Simulation summary

Formula; Symmetry; System; Method; Remark; Formation enthalpy [eV]
CoCl3; -; neutral Co vacancy in a sheet, 32-atom cell, Cl-rich; LDA; doubtful: it includes the strain energy of another functional's geometry; 1.44
NpH3; P-3m1; neutral Np vacancy, 48-atom cell, H-rich; PBEsol; -; 1.27
BaSrCoWO6; F-43m; neutral O interstitial, 40-atom cell, from the pure elements; OFR2; "not the ground state; doubtful: it includes the strain energy of another functional's geometry"; 0.62
phosphonium bromide (PH₄Br); #129; neutral Va_H, 48-atom supercell, referenced to the pure elements; r²SCAN+D3(BJ); -; 1.59